Simulation summary

YGaF6 (yttrium gallium fluoride) (No. 225) | DFT-PBEsol | unit cell volume (32 atoms): 532.6 Å³